First-principles data

Q: What does r2SCAN with the coupling to phonons give for Ba5YO6 (C2/m)?
A: The Sommerfeld coefficient γ in r2SCAN, with any correction for spin-orbit coupling is 6.42 mJ/(mol K²).

Task: estimate the r2SCAN with the coupling to phonons result for rhombohedral Y<sub>8</sub>C<sub>3</sub>OS<sub>4</sub> (R-3m, no. 166).
Answer: Sommerfeld coefficient γ in r2SCAN, with any correction for spin-orbit coupling 10.08 mJ/(mol K²)